First-principles data

r²SCAN gives Cu2Hf2In (space group P4/mbm, no. 127) (remark: metallic, and in good metals electrons carry most of the heat) a ratio of bulk modulus to shear modulus of 2.48, a speed of longitudinal sound waves of 4.25 km s⁻¹, a sound velocity vT (shear mode) of 2.18 km s⁻¹, a mean sound velocity vm of 2.44 km s⁻¹, a Debye temp. of 280 K and a κ_min of 0.71 W/mK.
r2SCAN+rVV10 gives OTe2Y2 (space group Ibam, no. 72) a ratio of bulk modulus to shear modulus of 2.47, a speed of longitudinal sound waves of 4.28 km s⁻¹, a sound velocity vT (shear mode) of 2.20 km s⁻¹, a mean sound velocity vm of 2.46 km s⁻¹, a Debye temp. of 251 K and a κ_min of 0.57 W/mK.
r²SCAN predicts that ScAlF6 (space group R-3) has a ratio of bulk modulus to shear modulus of 0.55, a speed of longitudinal sound waves of 4.96 km s⁻¹, a sound velocity vT (shear mode) of 3.62 km s⁻¹, a mean sound velocity vm of 3.91 km s⁻¹, a Debye temp. of 494 K and a κ_min of 1.2 W/mK.
r²SCAN predicts that Sr4In5Ge2 (space group P2/m) (remark: metallic, and in good metals electrons carry most of the heat) has a ratio of bulk modulus to shear modulus of 1.76, a speed of longitudinal sound waves of 3.54 km s⁻¹, a sound velocity vT (shear mode) of 2.01 km s⁻¹, a mean sound velocity vm of 2.24 km s⁻¹, a Debye temp. of 213 K and a κ_min of 0.43 W/mK.
r²SCAN gives alpha-Na3O12P3Sc2 a ratio of bulk modulus to shear modulus of 1.87, a speed of longitudinal sound waves of 7.32 km s⁻¹, a sound velocity vT (shear mode) of 4.09 km s⁻¹, a mean sound velocity vm of 4.55 km s⁻¹, a Debye temp. of 576 K and a κ_min of 1.6 W/mK.
r2SCAN+U gives MgFeCr4O8 (space group Cm) a ratio of bulk modulus to shear modulus of 2.64, a speed of longitudinal sound waves of 7.79 km s⁻¹, a sound velocity vT (shear mode) of 3.91 km s⁻¹, a mean sound velocity vm of 4.39 km s⁻¹, a Debye temp. of 597 K and a κ_min of 1.8 W/mK.
r²SCAN gives AuIn4Ir2 (space group R-3m, no. 166) (remark: metallic, and in good metals electrons carry most of the heat) a ratio of bulk modulus to shear modulus of 4.38, a speed of longitudinal sound waves of 3.37 km s⁻¹, a sound velocity vT (shear mode) of 1.41 km s⁻¹, a mean sound velocity vm of 1.60 km s⁻¹, a Debye temp. of 171 K and a κ_min of 0.45 W/mK.
r2SCAN+rVV10 gives BiLa2S6Tl3 (space group C2/m, no. 12) a ratio of bulk modulus to shear modulus of 2.03, a speed of longitudinal sound waves of 3.50 km s⁻¹, a sound velocity vT (shear mode) of 1.91 km s⁻¹, a mean sound velocity vm of 2.13 km s⁻¹, a Debye temp. of 209 K and a κ_min of 0.44 W/mK.
r²SCAN gives Ba2O6ReSm (space group Fm-3m, no. 225) a ratio of bulk modulus to shear modulus of 2.46, a speed of longitudinal sound waves of 5.50 km s⁻¹, a sound velocity vT (shear mode) of 2.82 km s⁻¹, a mean sound velocity vm of 3.16 km s⁻¹, a Debye temp. of 380 K and a κ_min of 1.0 W/mK.
r²SCAN gives Sc8Ge3SeS4 (space group R-3m) (remark: metallic, and in good metals electrons carry most of the heat) a ratio of bulk modulus to shear modulus of 1.47, a speed of longitudinal sound waves of 6.35 km s⁻¹, a sound velocity vT (shear mode) of 3.80 km s⁻¹, a mean sound velocity vm of 4.20 km s⁻¹, a Debye temp. of 466 K and a κ_min of 1.1 W/mK.
r²SCAN gives RhSi4 (space group P3121) (remark: metallic, and in good metals electrons carry most of the heat) a ratio of bulk modulus to shear modulus of 2.05, a speed of longitudinal sound waves of 7.00 km s⁻¹, a sound velocity vT (shear mode) of 3.80 km s⁻¹, a mean sound velocity vm of 4.24 km s⁻¹, a Debye temp. of 510 K and a κ_min of 1.3 W/mK.
r²SCAN predicts that BPRu2Sr (space group I4mm, no. 107) (remark: metallic, and in good metals electrons carry most of the heat) has a ratio of bulk modulus to shear modulus of 1.64, a speed of longitudinal sound waves of 5.21 km s⁻¹, a sound velocity vT (shear mode) of 3.02 km s⁻¹, a mean sound velocity vm of 3.36 km s⁻¹, a Debye temp. of 386 K and a κ_min of 0.93 W/mK.
r²SCAN predicts that Ba3CaO8Ti2 (space group P-3m1, no. 164) has a ratio of bulk modulus to shear modulus of 2.49, a speed of longitudinal sound waves of 5.00 km s⁻¹, a sound velocity vT (shear mode) of 2.56 km s⁻¹, a mean sound velocity vm of 2.87 km s⁻¹, a Debye temp. of 334 K and a κ_min of 0.86 W/mK.
r²SCAN predicts that BaGaPt (space group P2_13, no. 198) (remark: metallic, and in good metals electrons carry most of the heat) has a ratio of bulk modulus to shear modulus of 4.69, a speed of longitudinal sound waves of 3.01 km s⁻¹, a sound velocity vT (shear mode) of 1.23 km s⁻¹, a mean sound velocity vm of 1.39 km s⁻¹, a Debye temp. of 138 K and a κ_min of 0.34 W/mK.
r²SCAN predicts that Ni8Zr (space group I4/mmm, no. 139) (remark: metallic, and in good metals electrons carry most of the heat) has a ratio of bulk modulus to shear modulus of 2.31, a speed of longitudinal sound waves of 5.93 km s⁻¹, a sound velocity vT (shear mode) of 3.11 km s⁻¹, a mean sound velocity vm of 3.48 km s⁻¹, a Debye temp. of 458 K and a κ_min of 1.3 W/mK.
r²SCAN predicts that FeCo2SnN (space group P4/mmm) (remark: metallic, and in good metals electrons carry most of the heat) has a ratio of bulk modulus to shear modulus of 2.11, a speed of longitudinal sound waves of 5.83 km s⁻¹, a sound velocity vT (shear mode) of 3.14 km s⁻¹, a mean sound velocity vm of 3.51 km s⁻¹, a Debye temp. of 463 K and a κ_min of 1.3 W/mK.